* BeFH (Cmcm): r2SCAN+rVV10 layer exfoliation energy 8.9 meV Å⁻²
* RbLiO (P4/nmm): optB86b-vdW layer exfoliation energy 14.9 meV Å⁻²
* BrCLa (C2/m): r2SCAN+rVV10 layer exfoliation energy 12.9 meV Å⁻²
* CdI2-type GeI2 (P-3m1): r2SCAN+D4 layer exfoliation energy 10.0 meV Å⁻²
* ordered ReSe1.5S0.5 (P-1): r2SCAN+rVV10 layer exfoliation energy 20.9 meV Å⁻²
* BiPo3Tm (R3m): optB86b-vdW (remark: 4f levels left out) layer exfoliation energy 27.7 meV Å⁻², IP of the freestanding monolayer 4.97 eV, calculated ΔE (lowest direct gap − fundamental gap, free-standing 1L) 0.00 eV, calculated bulk-to-monolayer band-gap widening 0.19 eV, vacuum potential step across an isolated monolayer 1.08 eV
* INTh (P4/nmm): r2SCAN+D4 layer exfoliation energy 13.2 meV Å⁻²
* LiBePdBr5 (Pm): r2SCAN+rVV10 layer exfoliation energy 14.0 meV Å⁻²